Task: estimate the r2SCAN shifted to the HSE06 gap + spin-orbit coupling result for Pb2LuAl3O8 (Pn-3m).
Answer: absorption threshold for vertical transitions at α = 10 μm⁻¹ 4.67 eV, direct absorption coefficient at 589 nm 0.00 per μm and maximum theoretical PV efficiency for a 0.5-micrometer-thick absorber (direct absorption only) 0.0 %

Q: What does r2SCAN shifted to the HSE06 gap + spin-orbit coupling give for YKFr₂F₆ (Fm3̄m)?
A: The absorption threshold for vertical transitions at α = 10 μm⁻¹ is 9.07 eV, the direct absorption coefficient at 589 nm is 0.00 per μm and the maximum theoretical PV efficiency for a 0.5-micrometer-thick absorber (direct absorption only) is 0.0 %.

Task: estimate the r2SCAN+rVV10 shifted to the HSE06 gap result for tetragonal AuCsCl₃ perovskite (I4/mmm).
Answer: absorption threshold for vertical transitions at α = 10 μm⁻¹ 1.08 eV

Task: estimate the r2SCAN+U+rVV10 shifted to the HSE06 gap result for Fr2NaMoBr6 (Fm-3m).
Answer: absorption threshold for vertical transitions at α = 10 μm⁻¹ 4.11 eV, direct absorption coefficient at 589 nm 0.00 per μm and maximum theoretical PV efficiency for a 0.5-micrometer-thick absorber (direct absorption only) 0.6 %

Task: estimate the r2SCAN+rVV10 shifted to the HSE06 gap result for NaPSe₄ (Ama2).
Answer: absorption threshold for vertical transitions at α = 10 μm⁻¹ 0.86 eV and maximum theoretical PV efficiency for a 0.5-micrometer-thick absorber (direct absorption only) 24.6 %

Task: estimate the r2SCAN+U shifted to the HSE06 gap result for Rb2MnVF6 (Fm-3m).
Answer: absorption threshold for vertical transitions at α = 10 μm⁻¹ 4.60 eV, direct absorption coefficient at 589 nm 0.00 per μm and maximum theoretical PV efficiency for a 0.5-micrometer-thick absorber (direct absorption only) 0.0 %

Q: What does r2SCAN+rVV10 shifted to the HSE06 gap give for Tl2CuAuCl6 (I4/mmm)?
A: The absorption threshold for vertical transitions at α = 10 μm⁻¹ is 0.63 eV and the maximum theoretical PV efficiency for a 0.5-micrometer-thick absorber (direct absorption only) is 12.8 %.

Task: estimate the r2SCAN+U+rVV10 shifted to the HSE06 gap result for MoLiFr₂Br₆ (Fm3̄m).
Answer: absorption threshold for vertical transitions at α = 10 μm⁻¹ 3.92 eV, direct absorption coefficient at 589 nm 0.00 per μm and maximum theoretical PV efficiency for a 0.5-micrometer-thick absorber (direct absorption only) 1.2 %

Task: estimate the r2SCAN+rVV10 shifted to the HSE06 gap result for C₃₈H₃₆ (P1̄).
Answer: absorption threshold for vertical transitions at α = 10 μm⁻¹ 1.89 eV

Q: What does r2SCAN+rVV10 shifted to the HSE06 gap give for Rb2PbCdCl6 (Fm-3m)?
A: The absorption threshold for vertical transitions at α = 10 μm⁻¹ is 4.36 eV, the direct absorption coefficient at 589 nm is 0.00 per μm and the maximum theoretical PV efficiency for a 0.5-micrometer-thick absorber (direct absorption only) is 0.0 %.

Q: What does r2SCAN+rVV10 shifted to the HSE06 gap give for C4H6ClCuN10 (P2/c)?
A: The absorption threshold for vertical transitions at α = 10 μm⁻¹ is 1.66 eV and the maximum theoretical PV efficiency for a 0.5-micrometer-thick absorber (direct absorption only) is 21.8 %.

Q: What does r2SCAN shifted to the HSE06 gap give for RhCuSr₃O₆ (C2/c)?
A: The absorption threshold for vertical transitions at α = 10 μm⁻¹ is 1.69 eV and the maximum theoretical PV efficiency for a 0.5-micrometer-thick absorber (direct absorption only) is 26.7 %.

Q: What does r2SCAN shifted to the HSE06 gap give for rock-salt CsF (Fm-3m)?
A: The absorption threshold for vertical transitions at α = 10 μm⁻¹ is 8.60 eV, the direct absorption coefficient at 589 nm is 0.00 per μm and the maximum theoretical PV efficiency for a 0.5-micrometer-thick absorber (direct absorption only) is 0.0 %.

Q: What does r2SCAN shifted to the HSE06 gap give for sodalite-type Ga₃Li₄Si₃O₁₂Cl?
A: The absorption threshold for vertical transitions at α = 10 μm⁻¹ is 7.24 eV, the direct absorption coefficient at 589 nm is 0.00 per μm and the maximum theoretical PV efficiency for a 0.5-micrometer-thick absorber (direct absorption only) is 0.0 %.

Task: estimate the r2SCAN+U shifted to the HSE06 gap result for TiNi₂O₄ (Fd3̄m).
Answer: absorption threshold for vertical transitions at α = 10 μm⁻¹ 5.15 eV, direct absorption coefficient at 589 nm 0.00 per μm and maximum theoretical PV efficiency for a 0.5-micrometer-thick absorber (direct absorption only) 0.0 %

Q: What does r2SCAN shifted to the HSE06 gap give for Bi₅Y₃O₁₂ (I4̄3m)?
A: The absorption threshold for vertical transitions at α = 10 μm⁻¹ is 3.98 eV, the direct absorption coefficient at 589 nm is 0.00 per μm and the maximum theoretical PV efficiency for a 0.5-micrometer-thick absorber (direct absorption only) is 0.1 %.